Formula & Symmetry & Functional & Result \\
\hline
La$_{2}$ZrRh$_{4}$Ge$_{3}$ & P$\bar{4}$m2, No. 115 & r²SCAN & G-modulus 43.5 GPa; elastic modulus (E) 118 GPa; Poisson's ratio σ 0.36; volumetric mass density 8.60 g cm⁻³; bulk modulus (K) 136 GPa; elastic anisotropy (universal index) 0.31 \\
CuAlZrS4 & Imma & r²SCAN & G-modulus 39.8 GPa; elastic modulus (E) 104 GPa; Poisson's ratio σ 0.31; volumetric mass density 3.86 g cm⁻³; bulk modulus (K) 89.6 GPa; elastic anisotropy (universal index) 0.60 \\
HfCo$_{4}$Al$_{8}$ & I4/mmm, No. 139 & r²SCAN & G-modulus 103 GPa; elastic modulus (E) 253 GPa; Poisson's ratio σ 0.23; volumetric mass density 5.99 g cm⁻³; bulk modulus (K) 158 GPa; elastic anisotropy (universal index) 0.22 \\
YbSb2S4 & Pnma & r²SCAN & G-modulus 18.0 GPa; elastic modulus (E) 44.8 GPa; Poisson's ratio σ 0.24; volumetric mass density 5.34 g cm⁻³; bulk modulus (K) 25.6 GPa; elastic anisotropy (universal index) 0.60 \\
MgTi4SnC2 & P-6m2 & r²SCAN & G-modulus 75.3 GPa; elastic modulus (E) 187 GPa; Poisson's ratio σ 0.24; volumetric mass density 4.90 g cm⁻³; bulk modulus (K) 120 GPa \\
ordered Ba$_{2.5}$Sr$_{0.5}$As$_{2}$ & Immm, No. 71 & r²SCAN+rVV10 & G-modulus 10.7 GPa; elastic modulus (E) 28.5 GPa; Poisson's ratio σ 0.34; volumetric mass density 4.36 g cm⁻³; bulk modulus (K) 28.8 GPa; elastic anisotropy (universal index) 1.3 \\
HfTa$_{2}$B$_{4}$ & Immm, No. 71 & r²SCAN & G-modulus 237 GPa; elastic modulus (E) 556 GPa \\
HfFeSi & P$\bar{6}$2m, No. 189 & r²SCAN & G-modulus 101 GPa; elastic modulus (E) 249 GPa; Poisson's ratio σ 0.23; volumetric mass density 9.82 g cm⁻³; bulk modulus (K) 156 GPa; elastic anisotropy (universal index) 0.77 \\
Sr2PdPt3Al4 & P-4m2 & r²SCAN & G-modulus 26.0 GPa; elastic modulus (E) 71.8 GPa; Poisson's ratio σ 0.38; volumetric mass density 8.19 g cm⁻³; bulk modulus (K) 102 GPa; elastic anisotropy (universal index) 1.2 \\
Y4Ga2O & I4/mmm & r²SCAN & G-modulus 51.8 GPa; elastic modulus (E) 127 GPa; Poisson's ratio σ 0.23; volumetric mass density 5.26 g cm⁻³; bulk modulus (K) 76.7 GPa; elastic anisotropy (universal index) 0.19 \\
Nb$_{3}$Co$_{3}$C & Fd$\bar{3}$m, No. 227 & r²SCAN & G-modulus 88 GPa \\
VPt9In2 & P4/mmm & r²SCAN & G-modulus 78.9 GPa; elastic modulus (E) 212 GPa; Poisson's ratio σ 0.35; volumetric mass density 18 g cm⁻³; bulk modulus (K) 229 GPa; elastic anisotropy (universal index) 0.22 \\
Ca$_{2}$PtO$_{4}$ & P$\bar{6}$2m, No. 189 & r²SCAN & G-modulus 69 GPa; elastic modulus (E) 177 GPa \\
LuRh & Pm$\bar{3}$m, No. 221 & r²SCAN & G-modulus 56 GPa; elastic modulus (E) 148 GPa \\
BaMg$_{4}$GeSi$_{2}$ & P4/mmm, No. 123 & r²SCAN & G-modulus 47.0 GPa; elastic modulus (E) 109 GPa; Poisson's ratio σ 0.16; volumetric mass density 3.28 g cm⁻³; bulk modulus (K) 54.5 GPa; elastic anisotropy (universal index) 0.03 \\
Sc6CS2 & P21/c & r²SCAN & G-modulus 52.1 GPa; elastic modulus (E) 129 GPa; Poisson's ratio σ 0.24; volumetric mass density 3.41 g cm⁻³; bulk modulus (K) 80.9 GPa; elastic anisotropy (universal index) 0.25 \\